Simulation summary

At the r²SCAN+U level, LiV₄O₁₀ (space group Pmn2₁, No. 31) shows a conventional cell volume (30 atoms) of 366.9 Å³ and a volume per atom of 12.23 Å³. At the r²SCAN+rVV10 level, Ba3P (space group P63/mcm) shows a conventional cell volume of 443.4 Å³ and a number of formula units Z of 2. At the HSE06+D3 level, Pb₂₃CdO₂₄ (space group Amm2, No. 38) shows a conventional cell volume (Z = 2) of 1829 Å³. According to SCAN, CuAu-I-type GaAs₀.₅Sb₀.₅ has a conventional cell volume (4 atoms) of 102.2 Å³. According to HSE06+D3, Na₃Li(SO₄)₂·6H₂O (space group R3c, No. 161) has a conventional cell volume (hexagonal axes, 192 atoms) of 1795 Å³. At the vdW-DF3-opt2 level, ordered AlAs₀.₇₅Sb₀.₂₅ (space group I-42m, No. 121) shows a conventional cell volume of 790.3 Å³ and a number of atoms in the cell of 32. According to SevenNet-l3i5 (machine-learned potential), 15R-ZnS (space group R3m, No. 160) has a conventional cell volume (hexagonal axes, 30 atoms) of 607.5 Å³. According to SevenNet-l3i5 (machine-learned potential), zinc-blende CdSe (space group F-43m) has a conventional cell volume of 239.5 Å³ and a number of atoms in the cell of 8. At the MS2 level, Ag₃PS₄ (space group P-43m, No. 215) shows a conventional cell volume of 174.6 Å³, a number of formula units Z of 1 and a volume per atom of 21.83 Å³. At the r²SCAN+rVV10 level, TiNiCu (space group I4mm) shows a conventional cell volume of 75.00 Å³ and a number of atoms in the cell of 6. According to HSE06, α′-Ga₂S₃ (space group Cc, No. 9) has a conventional cell volume (Z = 4) of 446.4 Å³. At the EAM (force field) level, Zr₂Fe (space group Cmcm, No. 63) shows a conventional cell volume of 216.8 Å³, a number of atoms in the cell of 12 and a volume per atom of 18.07 Å³.